At the DFT-HSE06 level, Ru4Al3Si (space group Pmmm) shows a volume of the conventional unit cell of 102.7 Å³ and a number of formula units Z of 1.